According to SOGGA, As1 Ga3 N2 [Cmc21] has a cell volume of 340.4 Å³ and a number of atoms in the cell of 24. According to GFN1-xTB (tight binding), B3 N4 Sc1 [Cm] has a cell volume (Z = 2) of 144.5 Å³ and a volume per atom of 9.031 Å³. At the DFT (PBEsol) level, C1 Ge3 [P-4m2] shows a cell volume (4 atoms) of 67.34 Å³. At the rSCAN level, RhCu2 intermetallic [P-3m1] shows a cell volume of 37.59 Å³ and a number of atoms in the cell of 3. At the DFT (r2SCAN) level, barium indium tin hydride (BaInSnH) [P3m1] shows a cell volume of 107.3 Å³ and a number of atoms in the cell of 4. At the rev-vdW-DF2 level, demicheleite-(Br) (BiSBr) shows a cell volume (12 atoms) of 330.7 Å³. At the DFT (r2SCAN) level, Al24 B7 Cu1 N32 [P1] shows a cell volume of 622.1 Å³ and a number of atoms in the cell of 64. According to DFT (r2SCAN), Mg2MnPd3 intermetallic [P-3m1] (remark: not the ground state) has a cell volume of 185.4 Å³, a number of atoms in the cell of 12 and a volume per atom of 15.45 Å³. At the DFT (r2SCAN) level, Ge1 Si8 Sn3 [P31m] shows a cell volume of 284.3 Å³, a number of atoms in the cell of 12 and a volume per atom of 23.69 Å³. According to DFT (r2SCAN), magnesium cadmium mercury sulfide (MgCdHg2S4) [Cm] has a cell volume of 399.6 Å³ and a number of formula units Z of 2. According to r2SCAN+rVV10, Cd1 Mg1 S1 Se1 [P3m1] has a cell volume of 305.8 Å³ and a number of atoms in the cell of 12. At the DFT (r2SCAN) level, sodium mercury hydride (NaHgH3) [Pm-3m] shows a cell volume of 61.75 Å³ and a number of formula units Z of 1. According to DFT-LDA, Ga2 In2 Se1 Te3 [Fmm2] has a cell volume of 846.9 Å³ and a number of formula units Z of 4. At the DFT-LDA level, O [Cmcm] shows a cell volume of 82.84 Å³ and a number of atoms in the cell of 8. At the SCAN+rVV10 level, WFe3Si2 [P4/mmm] shows a cell volume (Z = 1) of 65.34 Å³. According to hybrid DFT (HSE06), MoRh6Ga intermetallic [P4/mmm] has a cell volume of 109.4 Å³, a number of formula units Z of 1 and a volume per atom of 13.68 Å³. At the hybrid DFT (HSE06) level, CuCdGaS3 [C2221] shows a cell volume of 504.0 Å³ and a number of formula units Z of 4. At the hybrid DFT (HSE06) level, Bi1 S2 Sb1 Sc4 [C2/c] shows a cell volume (32 atoms) of 705.8 Å³. At the r2SCAN+D4 level, As2Te12Cl4 [C2] shows a cell volume of 1247 Å³, a number of atoms in the cell of 36 and a volume per atom of 34.64 Å³. According to Stillinger-Weber (force field), Cd4 S4 Se1 Zn1 [R3m] has a cell volume (hexagonal axes, 30 atoms) of 732.6 Å³. According to TPSS, Pb2SSe [P4/mmm] has a cell volume of 112.3 Å³ and a number of formula units Z of 1. According to DFT (r2SCAN), Hg1 Pb3 Se2 Te2 [R-3m] has a cell volume (hexagonal axes, Z = 3) of 730.1 Å³ and a volume per atom of 30.42 Å³. According to hybrid DFT (HSE06), brown phase BaNd2CuO5 has a cell volume of 262.1 Å³ and a number of atoms in the cell of 18. At the DFT (r2SCAN) level, MnCo3Ga4 intermetallic [P4/mmm] shows a cell volume of 97.52 Å³ and a number of formula units Z of 1.